First-principles data

formula & space group & functional & result \\
\hline
CaPN & #11 & PET-OMAD-S (machine-learned potential) & cell volume 97.73 Å³; number of formula units Z 2 \\
Al5P3As2 & #119 & LDA & cell volume 418.0 Å³; number of atoms in the cell 20 \\
Fe2Cs3Br9 & #167 & r2SCAN & cell volume (hexagonal axes) 2857 Å³; number of formula units Z 6 \\
Heusler GaMnCo2 & - & LDA & cell volume (16 atoms) 173.1 Å³ \\
Co4Fe3Si & #139 & r2SCAN & cell volume (16 atoms) 179.8 Å³ \\
AgPt5 & #65 & EAM (force field) & cell volume 180.7 Å³; number of formula units Z 2; volume per atom 15.06 Å³ \\
La2Cs2SSe3 & #156 & B3LYP & cell volume (8 atoms) 296.0 Å³; volume per atom 37.00 Å³ \\
CdPb6Se7 & #139 & PBEsol & cell volume 773.9 Å³; number of atoms in the cell 28 \\
MgAl2Se2S2 & C2 & TM & cell volume 320.7 Å³; number of atoms in the cell 14 \\
CoTa5 & #123 & r2SCAN & cell volume 100.4 Å³; number of formula units Z 1; volume per atom 16.73 Å³ \\
Al2Cu2PtCoZr2 & #115 & r2SCAN & cell volume (Z = 1) 120.8 Å³ \\
CdPbSeTe & R3m & PBE & cell volume (hexagonal axes, Z = 3) 351.3 Å³; volume per atom 29.27 Å³ \\